Simulation summary

* ZnAl<sub>2</sub>O<sub>4</sub> spinel (Fd-3m), -1.5% [110] uniaxial strain: WC strain energy per atom 1.851 meV/atom, uniaxial stress (tension positive) -4.141 GPa
* lonsdaleite Si, +1% [0001] uniaxial strain: r2SCAN strain energy per atom 1.347 meV/atom, uniaxial stress (tension positive) 2.147 GPa
* CaGeO<sub>3</sub> perovskite (Pnma), (100)-plane biaxial strain: -2.25%, cell clamped out of plane: PBEsol strain energy per atom 15.62 meV/atom, avg. in-plane stress (+ = tension) -11.30 GPa
* Mg2Hg6S5Se3 (P3m1), +2.4% biaxial strain in the (11-20) plane, other dimensions held: r2SCAN strain energy per atom 10.65 meV/atom, avg. in-plane stress (+ = tension) 2.619 GPa
* cubic AlIn<sub>3</sub>P<sub>4</sub> (P-43m), -3% [111] uniaxial strain: PET-MAD-S 1.6 (machine-learned potential) strain energy per atom 7.656 meV/atom, uniaxial stress (tension positive) -3.357 GPa
* trigonal SrBeSbH (P3m1), +3% [0001] uniaxial strain: LDA strain energy per atom 3.645 meV/atom, uniaxial stress (tension positive) 2.199 GPa
* tetragonal Sc<sub>3</sub>InN<sub>4</sub> (I4/mmm), +2% [001] uniaxial strain: PET-OMAD-S (machine-learned potential) strain energy per atom 3.693 meV/atom, uniaxial stress (tension positive) 5.083 GPa
* hexagonal ZnS (P6<sub>3</sub>mc), +2.25% axial strain along [1-100] at fixed cross-section: PET-MAD-S 1.6 (machine-learned potential) strain energy per atom 3.750 meV/atom, uniaxial stress (tension positive) 2.724 GPa
* orthorhombic CrB, strained +2.4% in shear between [100] and [010]: SevenNet-l3i5 (machine-learned potential) strain energy per atom 2.209 meV/atom, shearing stress (τ) 3.517 GPa
* monoclinic Al<sub>3</sub>InS<sub>6</sub> (Cm), (001) in-plane biaxial strain of +3%: SCAN+rVV10 strain energy per atom 10.52 meV/atom, avg. in-plane stress (+ = tension) 2.249 GPa
* monoclinic CaWO<sub>4</sub> (P2/c), (100) in-plane biaxial strain of -1.6%: r2SCAN strain energy per atom 3.813 meV/atom, avg. in-plane stress (+ = tension) -3.059 GPa
* Sn2AsS (R-3m), -3.6% uniaxial strain along [11-20]: HSE06 (remark: doubtful) strain energy per atom 4.167 meV/atom
* tetragonal Ta<sub>2</sub>WGe<sub>2</sub> (P4/mbm), (001) in-plane biaxial strain of -3%: PET-OMAD-S (machine-learned potential) strain energy per atom 26.43 meV/atom, avg. in-plane stress (+ = tension) -8.973 GPa
* rhombohedral InGaMgO<sub>4</sub> (R3m), (0001) in-plane biaxial strain of +0.8%: LDA strain energy per atom 1.302 meV/atom, avg. in-plane stress (+ = tension) 2.280 GPa
* Ga2InPAs2 (P3m1), +3% biaxial strain in the (0001) plane: GFN1-xTB (tight binding) strain energy per atom 15.01 meV/atom, avg. in-plane stress (+ = tension) 3.193 GPa
* monoclinic Li<sub>2</sub>AlIrO<sub>4</sub> (P2/m), (100) in-plane biaxial strain of +1%: MACE-MPA-0 (machine-learned potential) strain energy per atom 2.056 meV/atom, avg. in-plane stress (+ = tension) 3.573 GPa